Computed values

At the r²SCAN level, a neutral In-on-Sn antisite in Sr2InSn (space group Fm-3m) (32-atom cell) shows an average outward displacement of the defect's nearest neighbors of 0.027 angstrom and a maximum atomic displacement in the host lattice of 0.062 angstrom.

At the r²SCAN level, a neutral Mo vacancy (next to 10 Si) in W2Mo2GeSi7 (space group P4mm) (48-atom cell) shows an average outward displacement of the defect's nearest neighbors of -0.033 angstrom and a maximum atomic displacement in the host lattice of 0.041 angstrom.

According to r²SCAN, a neutral Zr-on-Sc antisite in ScZrZn2 (space group Fm-3m) (32-atom cell) has an average outward displacement of the defect's nearest neighbors of 0.015 angstrom and a maximum atomic displacement in the host lattice of 0.015 angstrom.

According to r²SCAN, a neutral vacancy on the Al sublattice (V(Al)) (site 4 of 4) in YSc3Al4N8 (space group Cm, monoclinic) (48 atoms per supercell) has an average outward displacement of the defect's nearest neighbors of 0.189 angstrom and a maximum atomic displacement in the host lattice of 0.250 angstrom.

According to HSE, a neutral vacancy on the Al sublattice (V(Al)) (site 1 of 2) in Al2TaNbO8 (space group Cm, monoclinic) (36 atoms per supercell) has an average outward displacement of the defect's nearest neighbors of 0.150 angstrom and a maximum atomic displacement in the host lattice of 0.285 angstrom.

According to r²SCAN, a neutral Zn-on-S antisite in Cd3ZnSTe3 (space group Amm2) (32-atom cell) has an average outward displacement of the defect's nearest neighbors of 0.261 angstrom and a maximum atomic displacement in the host lattice of 0.562 angstrom.